Computed values

With HSE, we obtain for AuCuKRbCl2Br4 (#119) a unit cell volume of 625.6 Å³ and a number of formula units Z of 2.

With rev-vdW-DF2, we obtain for GaIn5Se6 (#8) a conventional cell volume (Z = 2) of 696.2 Å³.

Calculations on Zn7AuBa2 (#115) with r²SCAN yield a cell volume V of 221.1 Å³, a number of formula units Z of 1 and a volume per atom of 22.11 Å³.

With r²SCAN, we obtain for LuGaO (P42/mmc) a unit cell volume (Z = 10) of 501.3 Å³.

Calculations on Mn3O4 (I41/amd) with r²SCAN+U yield a unit cell volume (Z = 4) of 316.7 Å³.

With r²SCAN, we obtain for ZnRhRuTi (#99) a unit cell volume of 55.56 Å³ and a number of atoms in the cell of 4.

Calculations on Ni4Al3 (#139) with GGA-PBEsol yield a unit cell volume of 165.9 Å³ and a number of atoms in the cell of 14.

Calculations on Ti2YS4I (#123) with GGA-PBEsol yield a cell volume V (8 atoms) of 196.4 Å³.

With r²SCAN+rVV10, we obtain for Pt2PbBi (P-6m2) a cell volume V of 89.44 Å³ and a number of atoms in the cell of 4.

With GGA-PBEsol, we obtain for FeMn5Pt6 (#12) (remark: doubtful) a unit cell volume of 334.6 Å³, a number of atoms in the cell of 24 and a volume per atom of 13.94 Å³.

With r²SCAN+U, we obtain for nickel(III) fluoride (#148) a unit-cell volume (hexagonal axes, 24 atoms) of 257.3 Å³.

With MS-PBEl, we obtain for Ga2CdHf (#123) a cell volume of 71.57 Å³, a number of atoms in the cell of 4 and a volume per atom of 17.89 Å³.

With GGA-PBE, we obtain for GaHf3C (#221) a volume of the unit cell of 88.15 Å³ and a number of formula units Z of 1.

Calculations on In3Na2RbBr6 (#12) with r²SCAN+rVV10 yield a cell volume V of 789.8 Å³, a number of formula units Z of 2 and a volume per atom of 32.91 Å³.

Calculations on NbCu (P4/mmm) with vdW-DF3-opt2 yield a volume of the unit cell of 29.30 Å³ and a number of atoms in the cell of 2.

Calculations on Fe13Si2 (#2) with r²SCAN yield a unit cell volume of 172.9 Å³ and a number of formula units Z of 1.

With LDA, we obtain for IrZrSb (#216) a unit cell volume (12 atoms) of 242.7 Å³ and a volume per atom of 20.22 Å³.

With HSE, we obtain for AgCNS (#8) a volume of the unit cell of 189.2 Å³ and a number of formula units Z of 2.

Calculations on Ga3PdCa3Ge2 (#189) with r²SCAN yield a volume of the conventional unit cell (9 atoms) of 182.2 Å³.

With GGA-PBEsol, we obtain for aluminium tetraoxycarbide (#36) a volume of the unit cell (Z = 4) of 453.7 Å³ and a volume per atom of 12.60 Å³.

With r²SCAN, we obtain for ZnAu4Pr (#160) a conventional cell volume (hexagonal axes, Z = 3) of 349.6 Å³.

Calculations on CaTh2N3F (Cmcm) with r²SCAN+rVV10 yield a unit cell volume of 477.7 Å³, a number of formula units Z of 4 and a volume per atom of 17.06 Å³.

With rev-vdW-DF2, we obtain for mercury(II) bromide (#164) a unit cell volume of 89.33 Å³, a number of formula units Z of 1 and a volume per atom of 29.78 Å³.

Calculations on In5N2PSb2 (Cm) with SevenNet-l3i5 (machine-learned potential) yield a volume of the conventional unit cell (20 atoms) of 490.5 Å³.

With r²SCAN+rVV10, we obtain for BiK7O2 (#65) a unit cell volume of 610.6 Å³ and a number of atoms in the cell of 20.

Calculations on Ga4N2H5Cl9 (#1) with r²SCAN+D4 yield a cell volume (Z = 1) of 396.6 Å³.

With MACE-MPA-0 (machine-learned potential), we obtain for In2CuTi2Zr (#139) a volume of the unit cell (24 atoms) of 445.1 Å³ and a volume per atom of 18.54 Å³.

With r²SCAN, we obtain for CaAgAu2Zn4 (R-3m) a cell volume V (hexagonal axes, 24 atoms) of 439.0 Å³.

Calculations on Ta3SnS8 (#186) with r²SCAN yield a volume of the conventional unit cell of 539.3 Å³ and a number of formula units Z of 2.

With r²SCAN, we obtain for Pb2HfGeO8 (#65) a cell volume (24 atoms) of 298.1 Å³.

Calculations on Ti2PbSiO6 (#123) with MACE-MPA-0 (machine-learned potential) yield a conventional cell volume (Z = 1) of 121.2 Å³ and a volume per atom of 12.12 Å³.

Calculations on PbSnMg6NF (#216) with SevenNet-0 (machine-learned potential) yield a cell volume (40 atoms) of 721.0 Å³ and a volume per atom of 18.02 Å³.